Simulation summary

crystal & space group & functional & remark & result \\
\hline
Fr$_{2}$Nd$_{2}$MgCdPo$_{6}$ & P3m1 & r2SCAN+rVV10 & 4f moments left out & magnetic moment 0.00 μB per formula unit \\
Pd-Hg-Cd compound Pd$_{2}$HgCd & I4/mmm & DFT (r2SCAN) & - & net moment 0.00 μB/formula unit \\
niobium tin hydride (Nb$_{3}$SnH) & Ama2 & DFT (r2SCAN) & - & magnetic moment per formula unit 0.00 μB \\
sodium cobalt oxide (Na$_{2}$Co$_{3}$O$_{6}$) & C2/m & DFT (r2SCAN) & the magnetic order is undecided & total magnetic moment per formula unit 0.00 μB \\
NdMgCu4 & F-43m & DFT (r2SCAN) & 4f moments left out & magnetic moment 0.00 μB per formula unit \\
titanium iron oxide (TiFeO$_{3}$) & R3c & DFT (LDA) & other calculations of this phase find no net moment & magnetic moment per formula unit 4.0 μB \\
strontium molybdenum oxide (SrMoO$_{3}$) & C2/m & r2SCAN+U & - & total spin moment 0.00 μB/formula unit \\
nickel platinum boride (NiPt$_{3}$B) & R-3m & DFT (r2SCAN) & - & magnetic moment 0.00 μB per formula unit \\
LaGdB8C4 & I4/mmm & DFT (LDA) & another spin order may be lower & total magnetic moment per formula unit 6.65 μB \\
Li-Zr-Rh-Pt compound LiZrRhPt & F-43m & DFT (r2SCAN) & - & total spin moment 0.00 μB per formula unit \\
lithium magnesium nitride (LiMg$_{6}$N$_{4}$) & P-43m & DFT (PBEsol) & - & total spin moment 0.00 μB/formula unit \\
Pt2CoNi9 & P4/mmm & TM & - & total moment μ$_{tot}$ 8.46 μB per formula unit \\
Nb-Co-Pt compound NbCo$_{2}$Pt & P4/mmm & r2SCAN-L & - & total spin moment 0.87 μB/formula unit \\
Ti3Rh2Pd & P4/mmm & DFT (LDA) & - & net moment per formula unit 0.00 μB \\
BaVCl6 & R-3 & hybrid DFT (HSE06) & another spin order may be lower & total magnetic moment per formula unit 1.00 Bohr magnetons \\
actinium aluminum silicide (AcAl$_{2}$Si$_{2}$) & I4/mmm & DFT (r2SCAN) & - & net moment 0.00 μB/formula unit \\
Zr-Mn-Ni compound ZrMnNi$_{6}$ & P4/mmm & DFT (r2SCAN) & - & total moment μ$_{tot}$ 5.44 μB per formula unit \\
V-Cr-Mo-Pt compound V$_{2}$CrMoPt$_{8}$ & Fmmm & DFT (LDA) & not the ground state & net moment 1.11 μB/formula unit \\
lanthanum titanium bismuth oxide (La$_{2}$TiBiO$_{6}$) & R3 & DFT (PBEsol) & - & total spin moment 0.00 μB per formula unit \\
La$_{2}$Cr$_{2}$O$_{3}$S$_{2}$ & I4/mmm & PBEsol+U & not the ground state & magnetic moment per formula unit 8.00 μB \\
HfNbVN3 & P312 & PBEsol+SOC & another spin order may be lower & total magnetic moment 0.93 μB per formula unit \\
CrMnPGe & P3m1 & DFT (PBE) & not the ground state & net magnetic moment 2.33 μB/formula unit \\
barium tin oxide (Ba$_{7}$Sn$_{9}$O$_{24}$) & R3m & DFT (r2SCAN) & - & magnetic moment 0.00 μB/formula unit \\
KBrF$_{4}$ & I4/mcm & hybrid DFT (HSE06) & - & net moment per formula unit 0.00 μB \\